Simulation summary

Calculations on Tl2Sb2TeS3 (space group P-1) with a learned potential, harmonic, on a structure that the potential relaxed and DFT didn't yield an upper-to-lower edge frequency ratio of the lowest phonon band gap (machine-learning potential, 1 if no gap) of 1.21, an E_ZP (ML potential) of 22.8 meV/atom and a harmonic lattice entropy at 298 K from ML force field phonons of 364.8 J/(mol K).
Calculations on orthorhombic HgZn₂O₃ (space group #43) with DFT (r2SCAN) yield a constant-volume heat capacity (Cv, 50 K) of 36.6 J/(mol K), a constant-volume heat capacity (Cv, 100 K) of 64.8 J/(mol K), a constant-volume heat capacity (Cv, 200 K) of 105.0 J/(mol K), a constant-volume heat capacity (Cv, 298 K) of 124.8 J/(mol K), a constant-volume heat capacity (Cv, 600 K) of 142.8 J/(mol K) and a constant-volume heat capacity (Cv, 1000 K) of 147.0 J/(mol K).
With PBEsol+DMFT, we obtain for hexagonal titanium monoarsenide (TiAs) (space group #194) a Sommerfeld constant of 2.416 mJ/(mol K²).
With DFT (r2SCAN), we obtain for tetragonal Au₈Ga (space group #139) an energy above hull (E_hull) of 36 meV/atom, a cohesive energy of the solid of 3.37 eV per atom, a DOS(E_F) of 0.30 per eV per atom, an unrenormalized Sommerfeld coefficient γ_0 of 6.39 mJ/(mol K²), a crystal density of 17.5 g/cm³ and a ΔH_f (incl. SOC) of -0.017 eV per atom.